{"formula": "Nd2O2(CN2)", "sg": "#164", "case": "n-type conduction", "xc": "r2SCAN + SOC", "Seebeck coefficient S at T = 600 K and doping concentration 1e+18 cm⁻³ [μV K⁻¹]": -703, "Seebeck coefficient S at T = 600 K and doping concentration 1e+19 cm⁻³ [μV K⁻¹]": -504, "Seebeck coefficient S at T = 600 K and doping concentration 1e+20 cm⁻³ [μV K⁻¹]": -308, "Seebeck coefficient S at T = 600 K and doping concentration 1e+21 cm⁻³ [μV K⁻¹]": -124}
{"formula": "Nb2Mn", "sg": "Cmmm", "xc": "r2SCAN", "shear modulus [GPa]": 86, "Young's modulus [GPa]": 217}